First-principles data

Compound  Space group  System  Functional  Remark  Result
monoclinic CaBi2O4  #12  bismuth self-interstitial, in the growth environment that most promotes this defect  r2SCAN with HSE06 band edges  further charges may be stable  defect formation energy at the valence band maximum (q = +3) -3.98 eV; defect formation energy at the valence band maximum (q = +1) 1.18 eV; defect formation energy at the valence band maximum (q = 0) 3.81 eV; defect formation energy at the valence band maximum (q = -1) 6.08 eV; defect formation energy at the valence band maximum (q = -2) 8.72 eV; defect formation energy at the valence band maximum (q = -3) 11.52 eV
MgAl2Se4  R-3m  Al on Se's site, site 6c at 0 0 0.12, in the growth that favours it most  r2SCAN+rVV10 with HSE06 band edges  further charges may be stable  defect formation energy at the valence band maximum (q = +1) 1.64 eV; defect formation energy at the valence band maximum (q = -1) 3.86 eV; defect formation energy at the valence band maximum (q = -2) 6.01 eV; defect formation energy at the valence band maximum (q = -3) 8.49 eV
cubic YPtSb  #216  hydrogen at an interstitial site, in the growth environment that most promotes this defect  r2SCAN with HSE06 band edges  -  defect formation energy at the valence band maximum (q = +1) 1.58 eV; defect formation energy at the valence band maximum (q = -1) 2.00 eV
orthorhombic SrAgAsO4  #63  antisite silver on the strontium sublattice, reservoirs: phases into which the host would decompose  r2SCAN with HSE06 band edges  further charges may be stable  defect formation energy at the valence band maximum (q = 0) 0.38 eV; defect formation energy at the valence band maximum (q = -1) 1.75 eV
BaMg5As4  P-3m1  Se on As's site, site 2d at 1/3 2/3 0.85, in the growth that favours it most  r2SCAN with HSE06 band edges  -  defect formation energy at the valence band maximum (q = +1) -0.83 eV; defect formation energy at the valence band maximum (q = 0) 0.54 eV
tetragonal Mg2HgZnSe4  #121  substitutional lithium impurity at the mercury site, in the growth environment that most promotes this defect  r2SCAN+rVV10 with HSE06 band edges  further charges may be stable  defect formation energy at the valence band maximum (q = +1) 1.42 eV; defect formation energy at the valence band maximum (q = 0) 1.00 eV; defect formation energy at the valence band maximum (q = -1) 1.41 eV
orthorhombic CdZn4Se4S  #44  substitutional cobalt impurity at the zinc site, defect at 4d (0, 0.4, 0.02), synthesis conditions under which it forms most readily  r2SCAN with HSE06 band edges  -  defect formation energy at the valence band maximum (q = +1) 0.11 eV; defect formation energy at the valence band maximum (q = 0) 0.13 eV; defect formation energy at the valence band maximum (q = -1) 2.44 eV
orthorhombic BaCaMgSbP  #36  substitutional aluminum impurity at the magnesium site, in the growth environment that most promotes this defect  r2SCAN+rVV10 with HSE06 band edges  -  defect formation energy at the valence band maximum (q = +1) -0.40 eV; defect formation energy at the valence band maximum (q = 0) 0.88 eV
Ba2Si3O8  P21/c  F on O's site, site 4e at 0.23 0.23 0.48, in the growth that favours it most  r2SCAN with HSE06 band edges  -  defect formation energy at the valence band maximum (q = +1) -3.19 eV; defect formation energy at the valence band maximum (q = 0) 2.27 eV; defect formation energy at the valence band maximum (q = -1) 6.75 eV
orthorhombic Ba2YGaTe5  #36  missing yttrium atom, in the growth environment that most promotes this defect  r2SCAN+rVV10 with HSE06 band edges  -  defect formation energy at the valence band maximum (q = +3) 1.55 eV; defect formation energy at the valence band maximum (q = +2) 1.27 eV; defect formation energy at the valence band maximum (q = +1) 1.11 eV; defect formation energy at the valence band maximum (q = -1) 2.70 eV; defect formation energy at the valence band maximum (q = -2) 3.62 eV; defect formation energy at the valence band maximum (q = -3) 4.15 eV
MgSn2O5  Cmcm  Al on Sn's site, in the growth that favours it most  r2SCAN with HSE06 band edges  -  defect formation energy at the valence band maximum (q = +1) 1.34 eV; defect formation energy at the valence band maximum (q = 0) 2.06 eV; defect formation energy at the valence band maximum (q = -1) 3.48 eV
Bi4Se3S3  Pmc21  interstitial Se, in the growth that favours it most  r2SCAN+rVV10 with HSE06 band edges  further charges may be stable  defect formation energy at the valence band maximum (q = -2) 4.10 eV
monoclinic Sr2ZnBiP  #11  substitutional carbon impurity at the phosphorus site, in the growth environment that most promotes this defect  r2SCAN+rVV10 with HSE06 band edges  -  defect formation energy at the valence band maximum (q = 0) 2.81 eV; defect formation energy at the valence band maximum (q = -1) 2.97 eV
tetragonal Ga2SbSe4  #126  substitutional arsenic impurity at the selenium site, in the growth environment that most promotes this defect  r2SCAN+rVV10 with HSE06 band edges  -  defect formation energy at the valence band maximum (q = -1) 1.61 eV
triclinic Nb2Se9  #2  substitutional sulfur impurity at the selenium site, 2i site at (0.08, 0.84, 0.17), under the growth conditions most favorable for the defect  r2SCAN+rVV10 with HSE06 band edges  further charges may be stable  defect formation energy at the valence band maximum (q = 0) 0.12 eV
orthorhombic ZnInGaO4  #63  substitutional nitrogen impurity at the oxygen site, 8g (0.24, 0.51, 0.25), in the defect's most favourable growth limit  r2SCAN with HSE06 band edges  -  defect formation energy at the valence band maximum (q = +1) 3.73 eV; defect formation energy at the valence band maximum (q = 0) 2.90 eV; defect formation energy at the valence band maximum (q = -1) 4.27 eV